First-principles data

With isotropic Eliashberg theory in r²SCAN, we obtain for Nb13ZrN (P4/mmm) (spin-orbit: if heavy) a superconducting temperature by isotropic Eliashberg theory in r2SCAN, with any correction for spin-orbit coupling of 15.9 K.